Simulation summary

[r2SCAN] Ti-Fe-Co compound Ti₂FeCo (Fm3̄m): slope of ln(magnetic moment) vs. ln(volume) = 3.11, modulus of hydrostatic compression = 149 GPa
[r2SCAN] Ba-Co-Ga compound BaCoGa₆ (P4/mmm): slope of ln(magnetic moment) vs. ln(volume) = 1.25, modulus of hydrostatic compression = 66.2 GPa
[r2SCAN] La-Fe-Ga compound La₃Fe₄Ga₄ (I4̄3m): slope of ln(magnetic moment) vs. ln(volume) = 0.68, modulus of hydrostatic compression = 74.4 GPa
[r2SCAN] Ca-Ni-Cu compound Ca₂Ni₅Cu₅ (Pmmm): slope of ln(magnetic moment) vs. ln(volume) = 4.65, modulus of hydrostatic compression = 123 GPa
[r2SCAN] NbMnB₂ (niobium manganese boride) (Pnma): slope of ln(magnetic moment) vs. ln(volume) = 2.78, modulus of hydrostatic compression = 254 GPa
[r²SCAN+U] BiNiSbO₆ (P4₂nm): slope of ln(magnetic moment) vs. ln(volume) = 0.00, modulus of hydrostatic compression = 172 GPa
[r2SCAN] La-Ag-In-Ga compound La₄Ag₂InGa (R3̄m): slope of ln(magnetic moment) vs. ln(volume) = -2.34, modulus of hydrostatic compression = 52.2 GPa
[r2SCAN] Ti-Cu-Au compound Ti₃Cu₂Au (P4mm): slope of ln(magnetic moment) vs. ln(volume) = 1.93